When RhCoAl2 [Fm-3m] is calculated with HISS, the density of states N(E) averaged over approximately EF ± 0.4 eV is 0.197 states/eV per atom.
When Mn1 Rh1 Zr2 [Immm] is calculated with r²SCAN-L, the density of states N(E) averaged over approximately EF ± 0.4 eV is 0.577 states/eV per atom.
When a neutral N_{i} center in In2 Pd5 Sc1 [I4/mmm] (32-atom cell) is calculated with DFT (PBEsol), the density of states N(E) averaged over approximately EF ± 0.4 eV is 0.328 states/eV per atom.
We ran AM05 on a Nb_{Sc} center in Heusler ScNi2In (25% Nb) and found that its density of states N(E) averaged over approximately EF ± 0.4 eV is 0.699 states/eV per atom.